{"formula": "Al3 As4 In2 Sb1", "sg": "Cm", "xc": "DFT-HSE06", "cell volume V (20 atoms) [Å³]": 522.9, "volume per atom [Å³]": 26.15}
{"formula": "FeOs2RuAl8", "sg": "Pm", "xc": "DFT-PBEsol", "unit cell volume [Å³]": 163.6, "number of formula units Z": 1}